First-principles data

Sc2AgGa2 (P4/mbm), (100) face, slab thickness = 6.7 Å; vdW-DF3-opt2 (remark: doubtful: it includes the strain energy of another functional's geometry); surface energy γ: 1.64 J m⁻²
Na2ZnB6O11 (C2/c), (100) surface, ending in half a plane of ZnO over O; r2SCAN; surface energy γ: 0.68 J m⁻²
ZnNbO3F (C2/m), (100) face, terminated by O over Zn; r2SCAN; surface energy γ: 0.47 J m⁻²
Ti4Pt5Zn (P4/mmm), (101) surface, 11.1 Å film; vdW-DF2 (remark: doubtful: it includes the strain energy of another functional's geometry); surface energy γ: 1.32 J m⁻²
Ca4MnF10 (R-3m), (10-11) face, terminated by F over F, Ca, F, Ca, F, F and Mn; r2SCAN+U; surface energy γ: 0.74 J m⁻²
RbAlF4 (rubidium tetrafluoroaluminate) (P-62m), (11-21) face; r2SCAN+rVV10; surface energy γ: 0.57 J m⁻²
Ti2VMo2 (R-3m), (0001) surface, 18.0 Å film; HSE06 (remark: doubtful: it includes the strain energy of another functional's geometry); surface energy γ: 2.52 J m⁻²
SrSc2O (R-3m), (10-14) face; r2SCAN; surface energy γ: 0.48 J m⁻²